Computed values

compound, symmetry, functional, calculated minimum vertical band gap in the presence of SOC [eV], measured
Ba2Pt3O8, "R-3m, rhombohedral", r²SCAN, 0.77, -
PbTi2O5, "Pmmn, orthorhombic", r²SCAN, 2.90, -
Bi3Al5O12, "Ia-3d, cubic", r²SCAN, 3.26, -
Tl3Mg2PaTe6, "C2/m, monoclinic", r²SCAN+rVV10, 0.67, -
AuScS2, "P2/c, monoclinic", r²SCAN, 1.59, -
Mg2SiTe4, "Pnma, orthorhombic", r²SCAN+rVV10, 1.12, -
thallium fluoroberyllate, "Pnma, orthorhombic", r²SCAN, 4.51, -
Tl3(CO3)F, "P63/m, hexagonal", r²SCAN, 3.16, -
Ba3HfTi2O9, "P-3m1, trigonal", r²SCAN, 2.66, -
Ba4Te3F2, "C2/m, monoclinic", r²SCAN+rVV10, 2.01, -
Sr2ScSbO6, "I4/m, tetragonal", r²SCAN, 4.49, -
bismuth sulfide, "C2/m, monoclinic", r²SCAN+rVV10, 0.98, Bi2S3 (Pnma): smallest direct gap = 1.7 eV (electrodeposited film)
BiHgOS, "C2, monoclinic", r²SCAN, 2.05, -
LiBiMgF6, "P-31c, trigonal", r²SCAN, 4.60, -
H3TeSBr3, "P1, triclinic", r²SCAN+rVV10, 1.64, -
Tl2BeI4, P21, r²SCAN+rVV10, 2.74, -